First-principles data

| Crystal | Space group | Functional | Plasma frequency [eV] | Fermi-surface rms average of v_F [×10⁵ m/s] | ρ_0 × λ [×10⁻¹⁶ Ω m²] | Minimum plasma energy ħω_p [eV] | Maximum plasma frequency [eV] | ρλ product along the best axis [×10⁻¹⁶ Ω m²] |
|---|---|---|---|---|---|---|---|---|
| Er12Re5C15 | P-62m | r2SCAN meta-GGA | 1.56 | 2.70 | 58.8 | 1.37 | 1.65 | 55.5 |
| ScTaNi4Al2 | P4/mmm | r2SCAN meta-GGA | 4.13 | 3.75 | 11.3 | 4.12 | 4.14 | 11.2 |